| Compound | Symmetry | Case | Theory | Remark | Result | experiment |
|---|---|---|---|---|---|---|
| VHfS$_2$Te$_2$ | P$\bar{3}$m1 | at the lattice parameters of HfSnS$_2$Te$_2$ | rVV10 | - | lowest optical phonon at the zone centre (negative if imaginary) -117.0 cm⁻¹ | - |
| In$_3$PS$_3$ | Pmn2$_1$ | - | r2SCAN+rVV10 | - | energy of formation -0.59 eV per atom | - |
| Pm-3m LaSn3(110) on F-43m SiGe(110) | - | - | r2SCAN+rVV10 | - | shortest distance across 2.68 Å; interface dipole -0.84 eV | - |
| Bi$_7$PbO$_8$Cl$_8$ | P4mm | - | HSE06+D3 | - | theoretical band gap with spin-orbit coupling 0.71 eV; density 7.99 g/cm³; energy above competing phases 39 meV/atom | - |
| In$_2$La$_5$ | Ibam | - | DFT-r2SCAN | - | mean Bader charge (La) 0.73 e; mean Bader charge (In) -1.82 e | - |
| Cu$_2$Tl$_3$O$_4$ | C2/c | - | DFT-r2SCAN | - | electron density of states mass 2.1 m_e; effective density of conduction states at 300 K 7.4e+19 per cm³; distance to the next conduction band of its spin 0.10 eV; hole mass 2.4 m_e; hole density of states mass 3.4 m_e; effective density of valence states at 300 K 1.5e+20 per cm³ | - |
| RuFe2ZnC | P4/mmm | at 15 GPa | PBEsol+DMFT | - | largest lasting moment of a d shell in the paramagnet 1.177 μB; largest instantaneous moment of a d shell 1.975 μB; mass enhancement of the quasiparticles 3.121 | - |
| 3R-Co$_7$Gd$_2$ | - | - | DFT-r2SCAN | - | magnetisation 0.38 T; spin polarisation at Fermi level 68 % | Co7Gd2 (phase not stated): saturation moment per atom = 0.267 μB (4.2 K, crystalline compound) |
| SrPt2Ag3 | P6/mmm | - | BEEF-vdW | without LO-TO splitting | top optical phonon 209 cm⁻¹ | - |
| SnTiO$_4$ | Cm | antimony-on-tin substitution, Wyckoff site 2a, x = 0.68, y = 0, z = 0.65 | DD-RSH-CAM | - | transition level above valence band (+1/0) 3.64 eV; transition level below conduction band (+1/0) 1.21 eV | - |
| Pt$_2$HfO$_6$ | P$\bar{3}$1m | - | AM05+U | - | mean electronic relative permittivity 7.978; long-wavelength refractive index (mean over directions) 2.825; birefringence (extraordinary less ordinary index) -0.315 | - |
| Zn$_2$CaO$_3$ | Immm | - | r2SCAN+rVV10 | - | theoretical band gap 1.80 eV | - |